NiRhO₄ in P2/m, monoclinic was studied in HSE06, where its theoretical bandgap energy equals 0.00 eV.
HgInSb in C2/m, monoclinic was studied in HSE06, where its theoretical bandgap energy equals 0.00 eV.
WS₃ in Pmma, orthorhombic was studied in HSE06 (remark: doubtful: it relaxed to a cell whose proportions differ from the given one's by over 8%), where its theoretical bandgap energy equals 0.00 eV.
CoCu₈ in I4/mmm, tetragonal (cell parameters taken from CoNi₈) was studied in HISS, where its theoretical bandgap energy equals 0.00 eV.